tetragonal Sr$_{2}$SbCl (I4$_{1}$/amd, tetragonal); r2SCAN with independent particles and G0W0's gap, where absorption reaches 1 per μm; threshold energy hν for an absorption coefficient of 1 per micron 2.14 eV
SrNb2O6 (P21/c), gap: HSE06, wavelength: 589, thickness: 500; r2SCAN with independent particles and HSE06's gap, where absorption reaches 1 per μm; threshold energy hν for an absorption coefficient of 1 per micron 4.79 eV
rhombohedral ordered Sn$_{0.75}$Ge$_{0.25}$S (R3, rhombohedral), gap: HSE06, wavelength: 1000, thickness: 500; r2SCAN with independent particles and HSE06's gap, where absorption reaches 1 per μm (remark: by direct transitions alone, 0.12 eV above the indirect gap); threshold energy hν for an absorption coefficient of 1 per micron 2.01 eV